tetragonal P1 Sb1 V1 (I4/mmm, No. 139) by r²SCAN+rVV10 => unit cell volume 231.7 Å³, number of atoms in the cell 12, volume per atom 19.31 Å³
hexagonal Be (P6_3/mmc, No. 194) by optB86b-vdW => unit cell volume 16.00 Å³, number of atoms in the cell 2